## anatase (titanium dioxide), nearest-neighbor N(O)–N(O) pair
r²SCAN results
remark: N_O–N_O(+8) has rearranged away from the named sites; N_O–N_O(+8) may not be converged; N_O–N_O(+6) may not be converged; a level of N_O–N_O may be missing
transition level above valence band (+8/+6): -0.02 eV

## MgZnSe2 (Pmc21), Al on Zn's site
HSE results
transition level above valence band (+1/0): 2.96 eV
transition level below conduction band (+1/0): 0.04 eV